Computed values

When BaCu2Ga in No. 166 is calculated with DFT-r2SCAN, the vibrational entropy (50 K) is 28.0 J/(mol K), the vibrational entropy (100 K) is 71.2 J/(mol K), the vibrational entropy (200 K) is 130.4 J/(mol K), the vibrational entropy (298 K) is 168.4 J/(mol K), the vibrational entropy (600 K) is 236.8 J/(mol K) and the vibrational entropy (1000 K) is 287.6 J/(mol K).